Computed values

ordered Ga$_{0.4}$Al$_{0.6}$N [R3m]
functional: PET-OMat-S+D3(BJ) (machine-learned potential)
lowest optical-branch frequency at the BZ center (negative for an imaginary mode): 108.4 1/cm
mean phonon thermal conductivity κ$_{ph}$ at a temperature of 300 K: 118.8 W/mK
in-plane (⊥ c) lattice thermal conductivity at room temperature: 148.7 W/mK
lattice thermal conductivity in the c direction at room temperature: 59.00 W/mK
isotopically pure lattice thermal conductivity κ$_{pure}$ at room temperature, averaged over x, y and z: 128.1 W/mK

TlPaVO$_{5}$ [C2/c]
functional: r²SCAN
effective mass of electrons at an angle of 9° to the normal of the (100) plane: 9.3 m₀
electron effective mass along b: 11 m₀
effective mass of electrons at an angle of 9° to the crystallographic c axis: 18 m₀

Mg3Ga4Al4 [Immm]
functional: r²SCAN
closest Ga–Al contact distance: 2.53 angstrom
closest Mg–Ga contact distance: 2.89 angstrom

In$_{2}$SiSe$_{3}$ [P$\bar{1}$]
functional: r²SCAN+rVV10
atomic volume: 28 Å3/atom

CsWH2Cl8 [P-1]
functional: r²SCAN+U+rVV10
energy above the hull (EAH): 5 meV atom⁻¹
D$_{calc}$: 3.37 g/cm³

Sr$_{3}$ScPt$_{4}$ [P4/mmm]
functional: vdW-DF-cx+U
remark: doubtful
mean density of states in a window of roughly ±0.2 eV centred on E$_{F}$: 0.423 states/eV per atom

AuRhS$_{2}$ [R$\bar{3}$m]
functional: PBEsol
calculated E$_{g}$^dir: 1.102 eV

SmAgPb [P6$_{3}$mc]
functional: r²SCAN
number of 5d electrons per samarium atom in filled states: 2.1
barycentre of the filled part of the Sm 5d band referenced to the Fermi energy: -2.34 eV
number of 4d electrons per silver atom in filled states: 9.7
barycentre of the filled part of the Ag 4d band referenced to the Fermi energy: -5.39 eV
number of 6s electrons per lead atom in filled states: 1.5
barycentre of the filled part of the Pb 6s band referenced to the Fermi energy: -9.28 eV